CaSiO3 (Imma) by r2SCAN -> shortest Si–O bond length 1.79 Å, shortest Ca–O bond length 2.38 Å
cubic BaZrO3(110) on pyrochlore La2Zr2O7(110) by r2SCAN+rVV10 -> interface separation energy 1.33 J/m2, minimum interfacial distance 1.96 Å, interfacial dipole energy 0.444 eV
Y2Te3 (diyttrium tritelluride) (P2_1/m, No. 11) by r2SCAN+rVV10 -> density of states effective mass for electrons 2.1 m₀, effective conduction band density of states (300 K) 7.6e+19 cm⁻³, splitting between the lowest and second-lowest conduction bands 0.00 eV, m_h 0.62 m₀, density of states effective mass of holes 0.86 m₀, VB effective density of states at 300 K 2e+19 cm⁻³
TiZrSnC (P6_3mc, No. 186) by HSE06 -> ΔE_f -0.86 eV atom⁻¹
Ag3CrO4F (P-43m, No. 215), conduction electrons by HSE06 with spin–orbit coupling -> thermoelectric power at 600 K and a carrier density of 1e+18 cm⁻³ -766 μV K⁻¹, thermoelectric power at 600 K and a carrier density of 1e+19 cm⁻³ -568 μV K⁻¹, thermoelectric power at 600 K and a carrier density of 1e+20 cm⁻³ -371 μV K⁻¹, thermoelectric power at 600 K and a carrier density of 1e+21 cm⁻³ -186 μV K⁻¹
Be2Si2Bi3Sb (C2, No. 5) by HSE06 -> calculated bandgap 0.74 eV
36.1Al2O3–63.9TiO2 glass (mol%) by r2SCAN+rVV10 (remark: a learned potential made the glass) -> harmonic heat capacity at 100 K 0.227 kJ/(kg K), harmonic heat capacity at 150 K 0.389 kJ/(kg K), harmonic heat capacity at 200 K 0.527 kJ/(kg K), harmonic heat capacity at 250 K 0.637 kJ/(kg K), harmonic heat capacity at 300 K 0.721 kJ/(kg K), harmonic heat capacity at 400 K 0.835 kJ/(kg K)
CaYPt4In2 (P-6m2, No. 187) by r2SCAN -> colour parameter L* 77, a* value -1, yellowness (b*) 2, C* (CIELAB color) 2
Ba2Au5Ga3 (Ibam, No. 72) by r2SCAN -> 5p-projected electron count per Ba site in the occupied bands 6.0, normalized first moment of the occupied Ba 5p projected density of states about E_F -13.73 eV, 5d-projected electron count per Au site in the occupied bands 9.7, normalized first moment of the occupied Au 5d projected density of states about E_F -4.77 eV, 4s-projected electron count per Ga site in the occupied bands 1.5, normalized first moment of the occupied Ga 4s projected density of states about E_F -6.28 eV
CdInPS (R3m, No. 160), substitutional F on the S site (F_S), growth conditions most conducive to defect formation by r2SCAN+rVV10 with HSE06 band edges -> formation energy at the VBM for charge state +1 -0.01 eV, formation energy at the VBM for charge state -1 2.73 eV
MgIn2S4 (magnesium thioindate) (I-42m, No. 121) by HSE06 -> calculated bandgap 2.79 eV
Y6CoS5 (C2/m, No. 12) by HSE06 -> calculated bandgap 0.00 eV